crystal	space group	functional	result
BaCoF4	Cc	r2SCAN+U	electron density of states mass 48 m_e; effective density of conduction states at 300 K 8.2e+21 per cm³; distance to the next conduction band of its spin 0.00 eV; hole density of states mass 24 m_e; effective density of valence states at 300 K 3e+21 per cm³; distance to the next valence band of its spin 0.00 eV
FeTeO₃F	P2₁/c	r2SCAN+U	electron density of states mass 16 m_e; effective density of conduction states at 300 K 1.6e+21 per cm³; distance to the next conduction band of its spin 0.00 eV; hole mass 4.7 m_e; hole density of states mass 6.9 m_e; effective density of valence states at 300 K 4.5e+20 per cm³
C15H12ClN3O	P-1	r2SCAN+rVV10	electron density of states mass 8.5 m_e; effective density of conduction states at 300 K 6.2e+20 per cm³; distance to the next conduction band 0.09 eV; hole mass 16 m_e; hole density of states mass 11 m_e; effective density of valence states at 300 K 9.5e+20 per cm³
MoRb₄F₁₀	Cm	r2SCAN meta-GGA	electron density of states mass 22 m_e; effective density of conduction states at 300 K 2.6e+21 per cm³; distance to the next conduction band 2.04 eV; hole mass 18 m_e; hole density of states mass 20 m_e; effective density of valence states at 300 K 2.3e+21 per cm³
K2LiAsS4	Fddd	r2SCAN+rVV10	electron density of states mass 2.6 m_e; effective density of conduction states at 300 K 1e+20 per cm³; distance to the next conduction band 0.24 eV; hole mass 1.6 m_e; hole density of states mass 3.6 m_e; effective density of valence states at 300 K 1.7e+20 per cm³
C₁₄H₁₃N₃O₃S	P2₁	r2SCAN+rVV10	electron density of states mass 8.3 m_e; effective density of conduction states at 300 K 6e+20 per cm³; distance to the next conduction band 0.00 eV; hole mass 12 m_e; hole density of states mass 8.0 m_e; effective density of valence states at 300 K 5.7e+20 per cm³
PtK₂Br₆	C2/m	r2SCAN+rVV10	electron density of states mass 0.80 m_e; effective density of conduction states at 300 K 1.8e+19 per cm³; distance to the next conduction band 0.93 eV; hole mass 2.0 m_e; hole density of states mass 3.4 m_e; effective density of valence states at 300 K 1.6e+20 per cm³
Ca2GdTaO6	Pc	r2SCAN meta-GGA	electron density of states mass 2.8 m_e; effective density of conduction states at 300 K 1.2e+20 per cm³; distance to the next conduction band of its spin 0.03 eV; distance to the conduction bottom of the other spin 0.27 eV; hole mass 7.1 m_e; hole density of states mass 8.5 m_e